Crystal, Symmetry, Method, Result
PtPd2Ni2Fe2, "C2/m, No. 12", DFT-r2SCAN, ρλ along the worst axis 14.0 ×10⁻¹⁶ Ω m²; transport spin polarization P_t 69 %
Au2NbZrGe4, "P4mm, No. 99", DFT-r2SCAN, ρλ along the worst axis 50.6 ×10⁻¹⁶ Ω m²
Mg2BaLi2Ge2, "R-3m, No. 166", DFT-r2SCAN, ρλ along the worst axis 336 ×10⁻¹⁶ Ω m²
Sn2Ag2Sr, "I4/mmm, No. 139", DFT-r2SCAN, ρλ along the worst axis 19.3 ×10⁻¹⁶ Ω m²
Y6C3Te2, "C2/m, No. 12", DFT-r2SCAN, ρλ along the worst axis 99.4 ×10⁻¹⁶ Ω m²; transport spin polarization P_t 18 %
CuNi2Ca4C5, "C2/m, No. 12", DFT-r2SCAN, ρλ along the worst axis 75.8 ×10⁻¹⁶ Ω m²
Ti3MnRh2Al3, P-62m, DFT-r2SCAN, ρλ along the worst axis 27.1 ×10⁻¹⁶ Ω m²
TaZr3S8, "R-3m, No. 166", r2SCAN+rVV10, ρλ along the worst axis 70.4 ×10⁻¹⁶ Ω m²
Au5AgMg3, "P63/mcm, No. 193", DFT-r2SCAN, ρλ along the worst axis 12.3 ×10⁻¹⁶ Ω m²
In3AgBa6, "P21/m, No. 11", DFT-r2SCAN, ρλ along the worst axis 82.6 ×10⁻¹⁶ Ω m²
Sn4AgRh2, "R-3m, No. 166", DFT-r2SCAN, ρλ along the worst axis 35.1 ×10⁻¹⁶ Ω m²
ZnNiCaBa, "R3m, No. 160", r2SCAN+rVV10, ρλ along the worst axis 32.5 ×10⁻¹⁶ Ω m²
CaGeP, "P4/nmm, No. 129", DFT-r2SCAN, ρλ along the worst axis 53.3 ×10⁻¹⁶ Ω m²
Ti4ScS8, "R-3m, No. 166", DFT-r2SCAN, ρλ along the worst axis 63.6 ×10⁻¹⁶ Ω m²